Q: What does strained cells' levels (r2SCAN, without spin-orbit coupling) give for In2TeSe4 (I4/m, #87)?
A: The deformation potential constant E1 for electrons is 1.6 eV.

Task: estimate the strained cells' levels (r2SCAN, without spin-orbit coupling) result for MgCdSe2 (Pna21) (temperature: 900, bands: hse06, carriers: electrons, doping: 19).
Answer: deformation potential constant E1 for electrons 3.4 eV

Q: What does strained cells' levels (r2SCAN, without spin-orbit coupling) give for InSbSe3 (P21/m, #11)?
A: The deformation potential constant E1 for electrons is 1.9 eV.

Task: estimate the strained cells' levels (r2SCAN, without spin-orbit coupling) result for InSbS4 (P2/m).
Answer: deformation potential constant E1 for electrons 1.0 eV